Simulation summary

Calculations on the (10-10) surface of ThFeCo4 (space group P-6m2) with r2SCAN meta-GGA yield an adsorption energy of whole NH3 in r2SCAN of -0.87 eV.